{"formula": "CuZnAs2O7", "sg": "P21/c", "xc": "r²SCAN", "separation of the two highest valence bands in the VBM spin channel [eV]": 0.00}
{"formula": "Fe2TiV3(PO4)6", "sg": "P1", "xc": "r2SCAN+U", "P–O nearest-neighbor distance [angstrom]": 1.49, "V–O nearest-neighbor distance [angstrom]": 1.84, "Ti–O nearest-neighbor distance [angstrom]": 1.87, "Fe–O nearest-neighbor distance [angstrom]": 2.13}
{"formula": "YMgAg", "sg": "P-62m", "xc": "r²SCAN", "calculated band gap [eV]": 0.00}
{"formula": "2H-WSe2", "sg": "P63/mmc", "case": "applied [1-100]–[11-20] shear of +6.75%", "xc": "GFN1-xTB (tight binding)", "E_strain [meV/atom]": 21.24, "shearing stress [GPa]": 5.324}
{"formula": "Cd3Hg3Se5Te", "sg": "P3m1", "xc": "Stillinger-Weber (force field)", "wavenumber of the lowest-lying optical phonon at the Brillouin zone centre (negative if imaginary) [cm-1]": 24.89}
{"formula": "TiZrTaSe6", "sg": "P3m1", "xc": "r2SCAN+rVV10", "N(E) within ~0.2 eV of E_F [states/eV per atom]": 0.364}
{"formula": "CuAlSnTe4", "sg": "I-4", "xc": "PBEsol", "wavenumber of the lowest-lying optical phonon at the Brillouin zone centre (negative if imaginary) [cm-1]": 51.07}
{"formula": "LaIrSn2", "sg": "Cmcm", "xc": "r²SCAN", "ρλ figure of merit along the worst transport axis [×10⁻¹⁶ Ω m²]": 56.8}